Within r2SCAN+rVV10, phosphorus trifluoride (PF3) [P212121] is found to have a volume of 16 Å³ per atom.